Calculated properties

hexagonal mercuric oxide, conduction electrons by HSE06 + spin-orbit coupling -> thermoelectric power at 300 K and a carrier density of 1e+18 cm⁻³ -554 μV/K, thermoelectric power at 300 K and a carrier density of 1e+19 cm⁻³ -355 μV/K, thermoelectric power at 300 K and a carrier density of 1e+20 cm⁻³ -160 μV/K, thermoelectric power at 300 K and a carrier density of 1e+21 cm⁻³ -28 μV/K
Pd3B(001)/CdP2(100) by r²SCAN+rVV10 -> shortest interatomic distance across the interface 2.32 Å, interface dipole 0.86 eV